First-principles data

DFT (r2SCAN) predicts that Cd dissolved in Pt at 550 K has a segregation energy at the deepest site of -0.500 eV and a volume added per dissolved atom of 2.81 Å³.